We ran r2SCAN on CoFe3B4 (space group Pm) and found that its r2SCAN work of adhesion W_ad to α-Al₂O₃(0001) is 1.33 J/m2.